Computed values

At the r2SCAN meta-GGA level, Li3Tl (Fm-3m) shows an elastic constant C11 of 32.8 GPa, an elastic constant C12 of 21.4 GPa and an elastic constant C44 of 27.0 GPa.
According to r2SCAN+rVV10, CsHgNpS3 (Cmcm) has a hull distance of 20 meV/atom, an E_coh of 3.99 eV/atom, a volumetric mass density of 6.32 g/cc and an E_form (SOC) of -1.356 eV/atom.